First-principles data

* Mg$_{6}$CdZnO$_{8}$ (P4/mmm), absolute temperature 300 K: r²SCAN median free path (heat carriers) 48 nm, median speed (heat carriers) 4.4 km/s, median lifetime (heat carriers) 8.7 ps
* CaGe$_{4}$O$_{9}$ (C2), absolute temperature 300 K: r²SCAN median free path (heat carriers) 24 nm, median speed (heat carriers) 3.2 km/s, median lifetime (heat carriers) 7.4 ps
* Zn$_{2}$FeRh$_{3}$O$_{8}$ (R$\bar{3}$m), absolute temperature 600 K: r2SCAN+U median free path (heat carriers) 64 nm, median speed (heat carriers) 3.1 km/s, median lifetime (heat carriers) 18 ps
* Ca$_{5}$SnS$_{6}$ (C2/m), absolute temperature 600 K: r²SCAN median free path (heat carriers) 6.9 nm, median speed (heat carriers) 2.9 km/s, median lifetime (heat carriers) 2.5 ps
* tugtupite (Na$_{4}$BeAlSi$_{4}$O$_{12}$Cl), absolute temperature 300 K: r²SCAN median free path (heat carriers) 39 nm, median speed (heat carriers) 3.4 km/s, median lifetime (heat carriers) 11 ps
* SrSi$_{7}$N$_{10}$ (Pc), absolute temperature 600 K: r²SCAN median free path (heat carriers) 2.1 nm, median speed (heat carriers) 2.2 km/s, median lifetime (heat carriers) 1.0 ps
* OsSbTe (P2$_{1}$/c), absolute temperature 600 K: r²SCAN median free path (heat carriers) 40 nm, median speed (heat carriers) 2.4 km/s, median lifetime (heat carriers) 17 ps
* Ag$_{2}$MnP$_{2}$S$_{6}$ (C2/c), absolute temperature 300 K: r2SCAN+rVV10 median free path (heat carriers) 23 nm, median speed (heat carriers) 2.0 km/s, median lifetime (heat carriers) 11 ps
* CrPSe2S2 (C2/m), at 300 K: r2SCAN+rVV10 median free path (heat carriers) 82 nm, median speed (heat carriers) 2.5 km/s, median lifetime (heat carriers) 32 ps
* I-Cu$_{2}$WS$_{4}$ (I$\bar{4}$2m), absolute temperature 300 K: r2SCAN+rVV10 median free path (heat carriers) 50 nm, median speed (heat carriers) 2.2 km/s, median lifetime (heat carriers) 21 ps
* Sr$_{3}$BiRhO$_{6}$ (R$\bar{3}$c), absolute temperature 600 K: r²SCAN median free path (heat carriers) 11 nm, median speed (heat carriers) 2.5 km/s, median lifetime (heat carriers) 3.9 ps
* Mg$_{4}$SnSi (R$\bar{3}$m), absolute temperature 300 K: r²SCAN median free path (heat carriers) 32 nm, median speed (heat carriers) 2.8 km/s, median lifetime (heat carriers) 12 ps
* Lu2GeO5 (C2/c), at 600 K: r²SCAN median free path (heat carriers) 9.6 nm, median speed (heat carriers) 2.3 km/s, median lifetime (heat carriers) 3.9 ps
* Eu$_{4}$OCl$_{6}$ (P6$_{3}$mc), absolute temperature 300 K: r2SCAN+rVV10 median free path (heat carriers) 23 nm, median speed (heat carriers) 1.6 km/s, median lifetime (heat carriers) 14 ps
* Tl$_{2}$Ni(H$_{2}$P$_{2}$O$_{7}$)$_{2}$·2H$_{2}$O (P$\bar{1}$), absolute temperature 300 K: r2SCAN+U+rVV10 median free path (heat carriers) 1.9 nm, median speed (heat carriers) 1.4 km/s, median lifetime (heat carriers) 2.6 ps
* InGeTe$_{3}$ (P$\bar{3}$1m), absolute temperature 600 K: r2SCAN+rVV10 median free path (heat carriers) 17 nm, median speed (heat carriers) 1.8 km/s, median lifetime (heat carriers) 8.4 ps
* Ta$_{2}$Ru$_{3}$Sn$_{2}$ (R3m), absolute temperature 600 K: r²SCAN median free path (heat carriers) 25 nm, median speed (heat carriers) 2.6 km/s, median lifetime (heat carriers) 8.0 ps
* ZrSnO$_{4}$ (I$\bar{4}$m2), absolute temperature 300 K: r²SCAN median free path (heat carriers) 47 nm, median speed (heat carriers) 3.3 km/s, median lifetime (heat carriers) 13 ps
* Al$_{2}$Te$_{5}$ (C2/m), absolute temperature 300 K: r2SCAN+rVV10 median free path (heat carriers) 21 nm, median speed (heat carriers) 1.5 km/s, median lifetime (heat carriers) 15 ps
* Al$_{4}$SbAs$_{3}$ (P$\bar{4}$3m), absolute temperature 300 K: r2SCAN+rVV10 median free path (heat carriers) 380 nm, median speed (heat carriers) 2.7 km/s, median lifetime (heat carriers) 120 ps
* rorisite (CaClF), absolute temperature 600 K: r²SCAN median free path (heat carriers) 2.1 nm, median speed (heat carriers) 2.9 km/s, median lifetime (heat carriers) 0.77 ps
* akimotoite (MgSiO$_{3}$), absolute temperature 600 K: r²SCAN median free path (heat carriers) 16 nm, median speed (heat carriers) 5.5 km/s, median lifetime (heat carriers) 2.5 ps
* AgAlGeTe$_{4}$ (I$\bar{4}$), absolute temperature 600 K: r2SCAN+rVV10 median free path (heat carriers) 31 nm, median speed (heat carriers) 1.7 km/s, median lifetime (heat carriers) 17 ps
* MgCdS$_{2}$ (R3m), absolute temperature 300 K: r²SCAN median free path (heat carriers) 63 nm, median speed (heat carriers) 2.4 km/s, median lifetime (heat carriers) 29 ps
* Nd$_{4}$S$_{3}$Br$_{6}$ (C2/c), absolute temperature 300 K: r2SCAN+rVV10 median free path (heat carriers) 1.8 nm, median speed (heat carriers) 1.2 km/s, median lifetime (heat carriers) 1.9 ps
* MgV(CO$_{3}$)$_{2}$ (R$\bar{3}$), absolute temperature 300 K: r2SCAN+U median free path (heat carriers) 28 nm, median speed (heat carriers) 3.8 km/s, median lifetime (heat carriers) 7.1 ps
* Sr$_{3}$ScIrO$_{6}$ (R$\bar{3}$c), absolute temperature 300 K: r²SCAN median free path (heat carriers) 25 nm, median speed (heat carriers) 3.0 km/s, median lifetime (heat carriers) 7.7 ps
* CaV(CO$_{3}$)$_{2}$ (R$\bar{3}$), absolute temperature 600 K: r2SCAN+U median free path (heat carriers) 10 nm, median speed (heat carriers) 3.6 km/s, median lifetime (heat carriers) 2.3 ps
* ZrFeIrAl (F$\bar{4}$3m), absolute temperature 300 K: r²SCAN median free path (heat carriers) 54 nm, median speed (heat carriers) 2.9 km/s, median lifetime (heat carriers) 19 ps
* Zn$_{5}$Al$_{2}$S$_{8}$ (I$\bar{4}$m2), absolute temperature 300 K: r²SCAN median free path (heat carriers) 180 nm, median speed (heat carriers) 3.0 km/s, median lifetime (heat carriers) 49 ps
* BaSeS3 (Pnma), at 300 K: r2SCAN+rVV10 median free path (heat carriers) 18 nm, median speed (heat carriers) 2.0 km/s, median lifetime (heat carriers) 8.0 ps
* spinel AgIn$_{5}$S$_{8}$, absolute temperature 300 K: r²SCAN median free path (heat carriers) 56 nm, median speed (heat carriers) 2.1 km/s, median lifetime (heat carriers) 26 ps